{"formula": "NaMoIn2F6", "sg": "Fm-3m", "xc": "LDA", "remark": "another spin order may be lower", "magnetic moment [μB per formula unit]": 3.0}
{"formula": "FeIr2", "sg": "C2/m", "xc": "r2SCAN", "magnetic moment [μB per formula unit]": 0.00}
{"formula": "Ni2PdPt2", "sg": "C2/m", "xc": "r2SCAN", "magnetic moment [μB per formula unit]": 2.92}
{"formula": "B2 AlCo", "xc": "r2SCANh", "remark": "in its own antiferromagnetic order", "magnetic moment [μB per formula unit]": 0.00}